Within GGA-PBE, O$_{3}$PbZr (I4/m) is found to have a cell volume V (Z = 8) of 718.8 Å³.
Within r2SCAN meta-GGA, CoGaNb$_{4}$ (Cmmm) is found to have a cell volume (60 atoms) of 969.0 Å³ and a volume per atom of 16.15 Å³.
Cu$_{2}$InO$_{2}$Se$_{2}$Y (P4mm) was studied in MACE-MPA-0 (machine-learned potential), where its volume of the unit cell equals 134.9 Å³, its number of atoms in the cell equals 8 and its volume per atom equals 16.86 Å³.
Within r2SCAN meta-GGA, Co$_{5}$Fe (Cmmm) is found to have a unit cell volume (12 atoms) of 131.7 Å³.
ordered Mo$_{0.25}$W$_{0.75}$S$_{2}$ (R3m) was studied in SevenNet-l3i5+D3(BJ) (machine-learned potential), where its cell volume V (hexagonal axes, 36 atoms) equals 622.9 Å³.
Al$_{2}$MgO$_{6}$Sn (R32) was studied in DFT-LDA, where its unit cell volume (hexagonal axes, Z = 3) equals 278.3 Å³.
Within PET-OMat-S (machine-learned potential), C$_{2}$CoMnO$_{6}$ (R$\bar{3}$) is found to have a volume of the conventional unit cell (hexagonal axes, 30 atoms) of 306.2 Å³.
Within HSE06 hybrid DFT, AsRhS (P2$_{1}$3) is found to have a cell volume V of 192.4 Å³, a number of atoms in the cell of 12 and a volume per atom of 16.03 Å³.
Al$_{2}$O$_{7}$SrY$_{2}$ (I4/mmm) was studied in r²SCANh, where its cell volume V equals 264.2 Å³, its number of formula units Z equals 2 and its volume per atom equals 11.01 Å³.
ScBN2 (P-3m1) was studied in rev-vdW-DF2, where its conventional cell volume equals 79.10 Å³ and its number of formula units Z equals 2.
CdSeTeZn (R3m) was studied in r²SCAN+rVV10, where its conventional cell volume (hexagonal axes) equals 338.9 Å³ and its number of atoms in the cell equals 12.
Within r2SCAN meta-GGA, Cd$_{2}$S$_{3}$TeZn$_{2}$ (Pm) is found to have a volume of the conventional unit cell of 196.4 Å³ and a number of atoms in the cell of 8.
Ag$_{2}$O$_{6}$SiTe (R3) was studied in r²SCAN+D3(BJ)-ATM, where its conventional cell volume (hexagonal axes) equals 365.3 Å³, its number of formula units Z equals 3 and its volume per atom equals 12.18 Å³.
1T-TaTe$_{2}$ (P$\bar{3}$m1) was studied in r²SCAN+D3(BJ), where its volume of the unit cell (3 atoms) equals 81.45 Å³ and its volume per atom equals 27.15 Å³.
TiWAl (Fmm2) was studied in HSE06 hybrid DFT, where its cell volume V (36 atoms) equals 569.9 Å³ and its volume per atom equals 15.83 Å³.
B$_{2}$NiW (Pm) was studied in GGA-PBEsol, where its volume of the conventional unit cell (Z = 1) equals 36.84 Å³.